crystal & symmetry & method & ε2 at 0.5 eV excluding the intraband (Drude) term & ε2 at 0.75 eV excluding the intraband (Drude) term & ε2 at 1 eV excluding the intraband (Drude) term & ε2 at 1.25 eV excluding the intraband (Drude) term & ε2 at 1.5 eV excluding the intraband (Drude) term & ε2 at 2 eV excluding the intraband (Drude) term \\
\hline
Y3Mg4 & I4/mmm & r2SCAN & 47 & 38 & 33 & 25 & 24 & 15 \\
Ni₄PdPt & Pmmm & r2SCAN & 82 & 45 & 38 & 38 & 34 & 21 \\
BaMg₂Pt₃ & P6/mmm & r2SCAN & 41 & 24 & 18 & 29 & 24 & 12 \\
Zr₃RhPdAuZn₃ & P6̄ & r2SCAN & 113 & 43 & 30 & 22 & 24 & 26 \\